BiTeS4 in P2/m by rev-vdW-DF2 => crystallographic density D$_{x}$ 5.22 g/cm^3, E$_{compound}$ − E$_{competing}$ phases 136 meV per atom, density of states at the Fermi level 0.62 per eV per atom
KErIn$_{2}$I$_{6}$ in R3 by r²SCAN+rVV10 => density-of-states mass of conduction electrons 4.6 m₀, effective density of states at the conduction band edge at 300 K 2.5e+20 cm⁻³, gap to the next-higher conduction band 0.00 eV, hole mass 1.2 m₀, hole DOS mass m$_{dh}$ 1.3 m₀, effective valence band density of states (300 K) 3.6e+19 cm⁻³
ordered W$_{0.5}$Mo$_{0.5}$S$_{2}$ in Cmm2, conduction electrons by r²SCAN+SOC (remark: The undoped crystal's own electrons and holes change the coefficient by 10 μV/K or more up to 10¹⁸ per cm³ at 900 K, and the second set's often at heavier doping and lower temperature too. Those values hang on the gap, and on giving electrons and holes the same relaxation time. r2SCAN usually makes a gap too narrow. HSE06 gives these bands a gap of 1.49 eV) => Seebeck coefficient at 300 K and a carrier concentration of 1e+18 cm⁻³ -538 uV/K, Seebeck coefficient at 300 K and a carrier concentration of 1e+19 cm⁻³ -347 uV/K, Seebeck coefficient at 300 K and a carrier concentration of 1e+20 cm⁻³ -191 uV/K, Seebeck coefficient at 300 K and a carrier concentration of 1e+21 cm⁻³ -77 uV/K
Na$_{5}$CoO$_{2}$S in P4/mmm by DFT (r2SCAN) => net spin moment 0.00 Bohr magnetons per atom
Cs$_{4}$Hg$_{3}$ZnIn$_{2}$Al$_{2}$Te$_{12}$ (11-1) in C2 by DFT (r2SCAN) (remark: may be polar) => surface energy γ 0.25 J/m2
perovskite CdTiO$_{3}$ in Pnma by hybrid DFT (HSE06) => maximum phonon frequency at Γ (simulation cell) 800.6 1/cm
Pt3Ag5 in Cmmm, +4.5% shear strain between [100] and [010] by TM => calculated bandgap 0.00 eV
Mn$_{2}$Ir$_{2}$Co$_{2}$GaSi in P-4m2, (001) in-plane biaxial strain of +1.5% by DFT-PBEsol => net spin moment 1.13 Bohr magnetons per atom
TlPuSn2Cl8 in P-1 by r²SCAN+rVV10 => E_above_hull 71 meV per atom, atomization energy per atom 3.55 eV atom⁻¹, crystallographic density D$_{x}$ 4.41 g/cm^3, E$_{form}$ (SOC) -1.563 eV atom⁻¹
CrTcF$_{6}$ in C2/m by r²SCAN+U => effective valence band density of states (300 K) 3.1e+20 cm⁻³, VB1–VB2 splitting in the spin channel of the VBM 2.78 eV, E$_{VBM}$ − E$_{VBM}$(opposite spin) 1.12 eV
SrMgSn (100) in Pnma, 12.1 Å thick layer by DFT (LDA) (remark: doubtful) => workfunction 4.32 eV
RbPdTe in C2/m by r²SCAN+rVV10 => Drude plasma frequency 3.13 eV, Fermi-surface rms average of v$_{F}$ 5.95 ×10⁵ m/s, bulk resistivity × electron mean free path 32.5 ×10⁻¹⁶ Ω m², min. plasma freq. 0.12 eV, maximum Drude plasma frequency 4.63 eV, ρλ product along the best axis 16.0 ×10⁻¹⁶ Ω m²